Simulation summary

## Ba6CoSc2Ta3O18 in P-6m2, (10-14) surface, no spin
r2SCAN+rVV10 results
surface energy: 1.7 J/m2

## YMnCuGe₂ in I4̄m2
DFT-r2SCAN results
volume: 17 Å³/atom